Computed values

- Cs1 N1 O26 Sb2 W6 in R3: r2SCAN+U unit cell volume (hexagonal axes) 1641 Å³, number of atoms in the cell 108
- Ag2HgS2 in P21/c: r2SCAN+rVV10 unit cell volume 229.6 Å³, number of formula units Z 2